DFT results

| Compound | Space group | Functional | Result |
|---|---|---|---|
| orthorhombic AlCuPt2 | Cmmm, orthorhombic | r²SCAN | net magnetic moment 0.00 μB per formula unit |
| tetragonal TaRuPb2O6 | P4/mmm, tetragonal | LDA | net magnetic moment 0.25 μB/formula unit |